First-principles data

formula	symmetry	system	method	remark	result
ordered Ga$_{0.2}$Al$_{0.8}$P	#44	at 600 K	r2SCAN	-	lattice thermal conductivity 19 W/(m K); isotopically pure lattice thermal conductivity 19 W/(m K); lattice thermal conductivity in 100 nm grains 9.3 W/(m K); lattice thermal diffusivity 9.9 mm²/s; isochoric heat capacity 1.92 MJ/(m³ K); heat capacity weighted anharmonic linewidth percent of frequency 0.88
single-layer SnS/TiN(100)	-	-	r2SCAN+rVV10 with HSE06 band edges	this method failed a lab check: a barrier's change between two contacts, against spectra	electron barrier 0.248 eV; hole barrier 1.89 eV
La3Zn2In3	Immm	-	r2SCAN	-	field gradient Vzz (Zn) 1.76 ×10²¹ V/m²; field gradient's asymmetry (Zn) 0.23; quadrupole coupling size (Zn) 5.18 MHz; highest NQR line (Zn) 1.54 MHz
FrPaBr$_6$	#166	-	r2SCAN+rVV10	-	field gradient Vzz (Fr) 5.78 ×10²¹ V/m²; field gradient's asymmetry (Fr) 0.00; field gradient Vzz (Pa) -3.95 ×10²¹ V/m²; field gradient's asymmetry (Pa) 0.00; field gradient Vzz (Br) 7.49 ×10²¹ V/m²; field gradient's asymmetry (Br) 0.46
Ac2MgCoO6	Fm-3m	-	r2SCAN+U	-	energy above hull 0.0 meV/atom; density 8.78 g/cm³; formation energy with spin-orbit coupling -2.877 eV/atom
ordered Mg$_{0.5}$Zn$_{0.5}$Zr	#99	-	r2SCAN	-	formation energy -0.12 eV per atom
Tl$_2$H$_2$Se	#12	-	r2SCAN+rVV10 shifted to the HSE06 gap	-	refractive index at long wavelengths 2.49; electronic permittivity 6.19; refractive index at 589 nm 2.94; birefringence at long wavelengths 0.159; birefringence at 589 nm 0.425; onset of direct absorption at 1 per μm 1.98 eV
amorphous Si$_{0.83}$Ca$_{0.17}$O$_{1.83}$	-	-	r2SCAN	a learned potential made the glass	static dielectric constant 5.347
MnFeB	#2	-	r2SCAN	-	largest spin moment within a sphere 2.55 μB
Y$_2$Rh$_3$Sb	#194	-	r2SCAN	metallic, and in good metals electrons carry most of the heat	bulk over shear modulus 2.52; longitudinal sound speed 4.95 km/s; transverse sound speed 2.52 km/s; mean sound speed 2.82 km/s; Debye temperature 316 K; minimum lattice thermal conductivity 0.78 W/(m K)
α-quartz silica	-	-	diffusion Monte Carlo on cohesion (with LDA's fixed nodes, against r2SCAN)	-	correction by diffusion Monte Carlo to the cohesive energy 0.03 eV per atom
cubic RuSi(100) on top of trigonal GeO$_2$(10$\bar{1}$1)	-	-	r2SCAN+rVV10	-	shortest distance across 1.71 Å